Calculated properties

Pd6Au5In in #71 by r2SCAN => colour CIELAB (L*) 82, colour CIELAB (a*) 0.00, colour CIELAB (b*) 6, colour CIELAB (C*) 6
Ga2BiAs in R3m by r²SCAN+rVV10 => colour CIELAB (L*) 70, colour CIELAB (a*) 1, colour CIELAB (b*) 0.00, colour CIELAB (C*) 1
Ta4Rh5Ir in P-1 by r2SCAN => colour CIELAB (L*) 80, colour CIELAB (a*) 1, colour CIELAB (b*) 0.00, colour CIELAB (C*) 1
Ba2Zn3Sn4Ge in P-4m2 by r2SCAN => colour CIELAB (L*) 80, colour CIELAB (a*) 1, colour CIELAB (b*) 0.00, colour CIELAB (C*) 1
MgRu2B2 in P4/mbm by r2SCAN => colour CIELAB (L*) 77, colour CIELAB (a*) -2, colour CIELAB (b*) 12, colour CIELAB (C*) 12
NbRu6Al5 in #71 by r2SCAN => colour CIELAB (L*) 68, colour CIELAB (a*) 1, colour CIELAB (b*) -9, colour CIELAB (C*) 9
CuAg2 in I4/mmm by r2SCAN => colour CIELAB (L*) 93, colour CIELAB (a*) 2, colour CIELAB (b*) 10, colour CIELAB (C*) 10
Y5GaTe4 in I4/m by r²SCAN+rVV10 => colour CIELAB (L*) 64, colour CIELAB (a*) -1, colour CIELAB (b*) 5, colour CIELAB (C*) 6
HfPt6Sn in P4/mmm by r2SCAN => colour CIELAB (L*) 79, colour CIELAB (a*) 3, colour CIELAB (b*) -5, colour CIELAB (C*) 6
Ca3Mg4Au4 in Immm by r2SCAN => colour CIELAB (L*) 88, colour CIELAB (a*) 1, colour CIELAB (b*) 8, colour CIELAB (C*) 8
Cu2Au2In in #12 by r2SCAN => colour CIELAB (L*) 83, colour CIELAB (a*) 5, colour CIELAB (b*) 4, colour CIELAB (C*) 6
CaY5Ru4 in #123 by r2SCAN => colour CIELAB (L*) 74, colour CIELAB (a*) 1, colour CIELAB (b*) 10, colour CIELAB (C*) 10
Lu4B3C4 in #2 by r2SCAN => colour CIELAB (L*) 63, colour CIELAB (a*) 0.00, colour CIELAB (b*) 2, colour CIELAB (C*) 2
Sr5Sn3 in #140 by r2SCAN => colour CIELAB (L*) 77, colour CIELAB (a*) -1, colour CIELAB (b*) 0.00, colour CIELAB (C*) 1
MgPd2Al in #123 by r2SCAN => colour CIELAB (L*) 82, colour CIELAB (a*) 7, colour CIELAB (b*) 29, colour CIELAB (C*) 29
Nb2Zn3Ga3 in #47 by r2SCAN => colour CIELAB (L*) 73, colour CIELAB (a*) 0.00, colour CIELAB (b*) -2, colour CIELAB (C*) 2
BaScSb in #129 by r²SCAN+rVV10 => colour CIELAB (L*) 58, colour CIELAB (a*) 5, colour CIELAB (b*) -9, colour CIELAB (C*) 10
Sr2PtZn7 in P-4m2 by r2SCAN => colour CIELAB (L*) 88, colour CIELAB (a*) -1, colour CIELAB (b*) 10, colour CIELAB (C*) 10
SrPt6Al12 in #166 by r2SCAN => colour CIELAB (L*) 79, colour CIELAB (a*) 0.00, colour CIELAB (b*) 0.00, colour CIELAB (C*) 1
ZrMoAl in #74 by r2SCAN => colour CIELAB (L*) 81, colour CIELAB (a*) 1, colour CIELAB (b*) 2, colour CIELAB (C*) 2
La3Ni2Si4 in C2/m by r2SCAN => colour CIELAB (L*) 75, colour CIELAB (a*) -2, colour CIELAB (b*) 4, colour CIELAB (C*) 5
YWN2 in #62 by r2SCAN => colour CIELAB (L*) 65, colour CIELAB (a*) 3, colour CIELAB (b*) -3, colour CIELAB (C*) 4
BaNiAl4 in Pmma by r2SCAN => colour CIELAB (L*) 78, colour CIELAB (a*) -2, colour CIELAB (b*) -3, colour CIELAB (C*) 3
ScRuAl in I4mm by r2SCAN => colour CIELAB (L*) 75, colour CIELAB (a*) 0.00, colour CIELAB (b*) 5, colour CIELAB (C*) 5
TaSbSe4 in #12 by r²SCAN+rVV10 => colour CIELAB (L*) 67, colour CIELAB (a*) 5, colour CIELAB (b*) 5, colour CIELAB (C*) 7
BaZn9Al2 in #141 by r2SCAN => colour CIELAB (L*) 89, colour CIELAB (a*) 0.00, colour CIELAB (b*) 0.00, colour CIELAB (C*) 0.00
Sr3MgCu3 in #63 by r2SCAN => colour CIELAB (L*) 88, colour CIELAB (a*) -4, colour CIELAB (b*) 10, colour CIELAB (C*) 11
ThZn2 in P6/mmm by r2SCAN => colour CIELAB (L*) 87, colour CIELAB (a*) -2, colour CIELAB (b*) 2, colour CIELAB (C*) 2
LaPd6Au6 in #71 by r2SCAN => colour CIELAB (L*) 78, colour CIELAB (a*) 1, colour CIELAB (b*) 4, colour CIELAB (C*) 4
Ir2CuZn8 in #71 by r2SCAN => colour CIELAB (L*) 81, colour CIELAB (a*) 1, colour CIELAB (b*) 2, colour CIELAB (C*) 3
TaH2 in Fm-3m by r2SCAN => colour CIELAB (L*) 74, colour CIELAB (a*) 5, colour CIELAB (b*) 4, colour CIELAB (C*) 7
LaRuRhSi2 in #119 by r2SCAN => colour CIELAB (L*) 74, colour CIELAB (a*) -1, colour CIELAB (b*) 5, colour CIELAB (C*) 5